Calculated properties

r2SCAN gives Sc$_2$Rh$_4$GaGe (space group P4/mmm, #123) a number of 4p electrons per gallium atom in filled states of 2.3, an occupied Ga 4p band center relative to the Fermi level of -3.99 eV, a number of 4s electrons per germanium atom in filled states of 1.4, an occupied Ge 4s band center relative to the Fermi level of -10.09 eV, a number of 4p electrons per germanium atom in filled states of 2.9 and an occupied Ge 4p band center relative to the Fermi level of -4.57 eV. r2SCAN gives HfRhPdCu (space group Pmmm) a number of 5d electrons per hafnium atom in filled states of 2.9, an occupied Hf 5d band center relative to the Fermi level of -4.04 eV, a number of 4d electrons per rhodium atom in filled states of 8.4, an occupied Rh 4d band center relative to the Fermi level of -3.40 eV, a number of 4d electrons per palladium atom in filled states of 9.2 and an occupied Pd 4d band center relative to the Fermi level of -4.38 eV.